Computed values

Calculations on O$_7$TiV$_2$ [No. 205] with r²SCAN yield a phonon contribution to the entropy (T = 50 K) of 21 J/(mol K), a phonon contribution to the entropy (T = 100 K) of 59 J/(mol K), a phonon contribution to the entropy (T = 200 K) of 139 J/(mol K), a phonon contribution to the entropy (T = 298 K) of 205 J/(mol K), a phonon contribution to the entropy (T = 600 K) of 350 J/(mol K) and a phonon contribution to the entropy (T = 1000 K) of 469 J/(mol K). Calculations on MgHf3N4 [Pm-3m] with r²SCAN yield a phonon contribution to the entropy (T = 50 K) of 8.8 J/(mol K), a phonon contribution to the entropy (T = 100 K) of 38.4 J/(mol K), a phonon contribution to the entropy (T = 200 K) of 100.8 J/(mol K), a phonon contribution to the entropy (T = 298 K) of 156.0 J/(mol K), a phonon contribution to the entropy (T = 600 K) of 276.0 J/(mol K) and a phonon contribution to the entropy (T = 1000 K) of 373.6 J/(mol K). With r²SCAN, we obtain for skutterudite BaRu$_4$Sb$_{12}$ a phonon contribution to the entropy (T = 50 K) of 71 J/(mol K), a phonon contribution to the entropy (T = 100 K) of 233 J/(mol K), a phonon contribution to the entropy (T = 200 K) of 478 J/(mol K), a phonon contribution to the entropy (T = 298 K) of 636 J/(mol K), a phonon contribution to the entropy (T = 600 K) of 926 J/(mol K) and a phonon contribution to the entropy (T = 1000 K) of 1142 J/(mol K). Calculations on S$_3$SeSi$_2$ [No. 8] with r2SCAN+rVV10 yield a phonon contribution to the entropy (T = 50 K) of 25.2 J/(mol K), a phonon contribution to the entropy (T = 100 K) of 60.6 J/(mol K), a phonon contribution to the entropy (T = 200 K) of 119.4 J/(mol K), a phonon contribution to the entropy (T = 298 K) of 165.6 J/(mol K), a phonon contribution to the entropy (T = 600 K) of 259.2 J/(mol K) and a phonon contribution to the entropy (T = 1000 K) of 333.0 J/(mol K).